DFT results

LDA run on SnGeSSe3 (P21/m) finished: unit cell volume (12 atoms) = 269.1 Å³
SevenNet-l3i5 (machine-learned potential) run on Ta-W-Ru compound Ta5W4Ru (P4/mmm) finished: unit cell volume (10 atoms) = 168.4 Å³, volume per atom = 16.84 Å³
MACE-MPA-0 (machine-learned potential) run on CdIn2SiO6 (R3) finished: unit-cell volume (hexagonal axes) = 355.3 Å³, number of atoms in the cell = 30, volume per atom = 11.84 Å³
HSE06 run on Sm2Pt2O7 pyrochlore finished: cell volume = 1089 Å³, number of formula units Z = 8
r²SCAN+rVV10 run on Rb2SiBrF5 (I4mm) finished: unit-cell volume (18 atoms) = 334.3 Å³, volume per atom = 18.57 Å³
r2SCAN run on lanthanum telluride La3Te4 (I-43d) finished: cell volume (28 atoms) = 916.7 Å³, volume per atom = 32.74 Å³
r2SCAN run on praseodymium cobalt arsenide PrCo2As2 (I4/mmm) finished: volume of the conventional unit cell (Z = 2) = 167.9 Å³
LDA run on rubidium lithium cadmium selenide RbLiCdSe2 (I-4m2) finished: volume of the unit cell (10 atoms) = 246.7 Å³
PBE run on SiGe (Iba2) finished: unit-cell volume = 322.0 Å³, number of formula units Z = 8, volume per atom = 20.13 Å³
PET-OMat-S (machine-learned potential) run on Ge3C5 (P-43m) finished: cell volume V (Z = 1) = 82.80 Å³
OFR2 run on zirconium indium nitride Zr2InN (P63/mmc) finished: volume of the unit cell (8 atoms) = 137.6 Å³
PBE run on In2AsSb (Pmn21) finished: cell volume V (8 atoms) = 263.3 Å³
r2SCAN run on barium lead titanium oxide Ba2Pb4TiO8 (I4/mmm) finished: cell volume = 552.1 Å³, number of formula units Z = 2
PBEsol run on cerium zirconium oxide CeZr2O6 (Pca21) finished: unit cell volume = 430.6 Å³, number of formula units Z = 4
PET-OMAD-S (machine-learned potential) run on Ga3AlPSb3 (Cm) finished: unit cell volume = 420.2 Å³, number of formula units Z = 2, volume per atom = 26.27 Å³
r²SCAN+rVV10+SOC run on Nb3Ru5Ni4 (Pmmm) finished: cell volume (Z = 1) = 159.9 Å³, volume per atom = 13.33 Å³
PBEsol run on cobalt nickel silicide CoNi2Si6 (Immm) finished: unit cell volume = 229.0 Å³, number of formula units Z = 2, volume per atom = 12.72 Å³
LDA run on Ba-Pt-Cu compound Ba2PtCu (R3m) finished: unit cell volume (hexagonal axes, Z = 3) = 399.9 Å³
r2SCAN run on vacancy-ordered double perovskite Cs2SnBr6 finished: unit cell volume (36 atoms) = 1323 Å³
r2SCAN run on Ce2Ir3Cu (R-3m) finished: unit cell volume (hexagonal axes, Z = 3) = 316.3 Å³
PET-OMat-S (machine-learned potential) run on Pd-Ag-Cu-In compound PdAgCuIn (P3m1) finished: unit cell volume = 69.00 Å³, number of formula units Z = 1
r2SCAN run on NaYBe4N4 (I4/mcm) finished: unit cell volume (Z = 4) = 424.4 Å³, volume per atom = 10.61 Å³
PBEsol run on yttrium scandium aluminum nitride Y6ScAlN8 (C2/m) finished: unit cell volume = 422.3 Å³, number of atoms in the cell = 32
PBEsol run on Ti2AuAl (I4/mmm) finished: volume of the unit cell (8 atoms) = 126.2 Å³, volume per atom = 15.78 Å³
r²SCAN+rVV10 run on mercury gold oxide HgAu2O4 (I41/a) finished: volume of the conventional unit cell = 363.7 Å³, number of atoms in the cell = 28, volume per atom = 12.99 Å³
HSE06 run on Tl3SbO3 (R3m) finished: unit cell volume (hexagonal axes) = 487.6 Å³, number of formula units Z = 3
r2SCAN run on Re2RuN (P-6m2) finished: unit-cell volume (4 atoms) = 47.80 Å³
r2SCAN run on KBa3AgHgSb2 (Pmm2) finished: conventional cell volume (8 atoms) = 289.7 Å³, volume per atom = 36.21 Å³
r2SCAN run on magnesium cadmium mercury telluride MgCd2HgTe4 (I-4) finished: cell volume V (16 atoms) = 556.7 Å³
r2SCAN run on Sr2CuO2Cl2 (I4/mmm) finished: volume of the unit cell (Z = 2) = 247.9 Å³
MACE-MPA-0 (machine-learned potential) run on Ba3As2O2Se6 (P-3m1) finished: cell volume = 386.4 Å³, number of atoms in the cell = 13
HSE06 run on lanthanum bismuth oxide La3Bi3O11 (Pn-3) finished: unit-cell volume (Z = 4) = 1014 Å³